Calculated properties

- Cu3In2 (P-3m1): SG4 calculated band gap E_g 0.00 eV
- Y2TiPt3Ga4 (P-4m2): r2SCAN meta-GGA density of states at the Fermi energy including spin-orbit interaction 0.63 per eV per atom
- Y2OSeF2 (P6_3/m): r2SCAN meta-GGA formation enthalpy -3.73 eV per atom
- RbTlAu2I4 (I222), (010) surface plane, 8.5 Å film: r2SCAN meta-GGA E_vac − E_CBM 3.01 eV
- amorphous La18.18O63.64Si18.18, H replacing O, mean over sites, Fermi level at the valence band's top, against H2 molecules and O2 molecules: HSE06 hybrid DFT (remark: this method failed its lab check; a learned potential made the glass) E_f (q = +1) 1.13 eV, E_f (q = 0) 6.20 eV, E_f (q = -1) 10.11 eV
- SiTe2 (I-42d), (101) surface: r2SCAN+rVV10 (remark: may be polar) γ_surf 0.62 J/m^2
- MgMnBr6 (P-31m): r2SCAN+U+rVV10 absolute difference between majority- and minority-spin VBM energies 0.04 eV, energy separation between the spin-up and spin-down conduction band minima 2.14 eV
- Rb3GdSb2O6 (P-3m1): r2SCAN meta-GGA calculated band gap E_g 3.09 eV
- hexagonal ZrB2(0001) contact on ilmenite-type CaSnO3(0001): r2SCAN+rVV10 with HSE06 band edges (remark: this method failed a lab check: a barrier's change between two metals on one substrate) φ_Bn -0.00631 eV, φ_Bp 4.81 eV
- La2Sr2Zn (Fmmm): r2SCAN meta-GGA near-Fermi-level density of states (DOS, window half-width ≈ 0.4 eV) 1.196 states/eV per atom
- MgPt8 (I4/mmm): r2SCAN meta-GGA length of lattice vector a 8.344 Å, lattice parameter c 3.934 Å
- La2RuAgIn (P2_1/m): r2SCAN meta-GGA ħω_p (intraband, unscreened) 2.65 eV, lowest unscreened intraband plasma energy over electric-field directions 2.41 eV, lowest plasmon energy 11.62 eV, plasmonic FOM (−Re ε/Im ε) at 633 nm 0.10, solar absorptance α_s (opaque) 42 %, luminous transmittance of a 10 nm thick film 24 %
- La2Mn2O3Se2 (I4/mmm), (103) surface plane, MnO termination above Se, from the bulk band edges: r2SCAN meta-GGA E_vac − E_CBM 2.61 eV
- Mg2ScUN4 (P2/m): HSE06 hybrid DFT calculated band gap E_g 2.65 eV
- Ba2LaFeO6 (Fm-3m): r2SCAN meta-GGA (remark: not the ground state; doubtful) hole effective mass (harmonic mean over directions) 1.762 m₀
- Al5N4 (I-4m2): r2SCAN meta-GGA calculated band gap E_g 0.00 eV
- Fe2AlO4 (I-4m2): r2SCAN+U formation enthalpy -2.19 eV per atom
- IrAl3 (P6_3/mmc): HSE06 + SOC Seebeck tensor component S_aa at 300 K without doping 3 uV/K, Seebeck tensor component S_aa at 600 K without doping 5 uV/K, Seebeck tensor component S_aa at 900 K without doping 9 uV/K, thermoelectric power of the undoped crystal parallel to the c axis at 300 K -14 uV/K, thermoelectric power of the undoped crystal parallel to the c axis at 600 K -26 uV/K, thermoelectric power of the undoped crystal parallel to the c axis at 900 K -36 uV/K
- Ag2CuAsS4 (I-4): r2SCAN shifted to the HSE06 gap static index of refraction (electronic only) 2.92, ε_inf 8.55, refractive index at 589 nm 3.76, birefringence Δn at long wavelengths 0.049, 589 nm birefringence 0.125, E_onset (direct absorption, α = 1/μm) 1.35 eV
- BaZn2Sn2 (I4/mmm): r2SCAN meta-GGA electric field gradient V_zz at Ba 2.50 ×10²¹ V/m², asymmetry parameter of the electric field gradient at Ba 0.00, magnitude of C_Q(Ba) 14.3 MHz, highest pure quadrupole resonance frequency of barium 7.14 MHz, electric field gradient V_zz at Zn -4.08 ×10²¹ V/m², asymmetry parameter of the electric field gradient at Zn 0.00
- SnVF4 (Cmmm): r2SCAN+U net magnetic moment μ 0.50 μB/atom
- ZrTa3Mn4 (Im-3m): r2SCAN meta-GGA modulus of rigidity 108 GPa, modulus of elasticity in tension 279 GPa
- Li2SeO4 (R-3): r2SCAN meta-GGA C15 -0.9 GPa
- Zn7S5Se2 (Imm2), neutral S-site vacancy (site 3 of 3), 28-atom cell, from the pure elements: r2SCAN meta-GGA energy of formation 4.03 eV